Computed values

crystal & symmetry & case & functional & result \\
\hline
monoclinic Zn2HfO4 & C2/m & (100) slab, Zn-terminated, with O beneath & r2SCAN & outward shift δz of outer Zn atoms with respect to mid-slab -0.31 Å \\
cubic CaIn2O4 (calcium indate) & Fd-3m & (311) slab, terminated by a half layer of In, with 3 O beneath & r2SCAN & outward shift δz of outer In atoms with respect to mid-slab -0.41 Å \\
trigonal Ca2Zn6Ga & P-3m1 & (10-11) slab, Ca-terminated, with Zn beneath & r2SCAN & outward shift δz of outer Ca atoms with respect to mid-slab -0.12 Å \\
NiRhAs & P4/nmm & (001) surface, ending in Rh over As & r2SCAN & outward shift δz of outer Rh atoms with respect to mid-slab -0.18 Å \\
V3Sn & Pm-3n & (111) surface, ending in half a plane of Sn over 3 V & r2SCAN & outward shift δz of outer Sn atoms with respect to mid-slab -0.04 Å \\
orthorhombic Ti3VC2 & Imma & (110) slab, terminated by a half layer of C, with Ti beneath & r2SCAN & outward shift δz of outer C atoms with respect to mid-slab -0.85 Å \\
tetragonal Nb5Se2 & I4/mmm & (001) slab, Se-terminated, with Nb beneath & r2SCAN+rVV10 & outward shift δz of outer Se atoms with respect to mid-slab 0.01 Å \\
Sn(SCN)F & Pnma & (010) surface, ending in half a plane of Sn(SCN)F over Sn(SCN)F & r2SCAN+rVV10 & outward shift δz of outer Sn atoms with respect to mid-slab -0.17 Å; outward shift δz of outer C atoms with respect to mid-slab -0.24 Å; outward shift δz of outer N atoms with respect to mid-slab -0.42 Å; outward shift δz of outer S atoms with respect to mid-slab -0.03 Å; outward shift δz of outer F atoms with respect to mid-slab -0.01 Å \\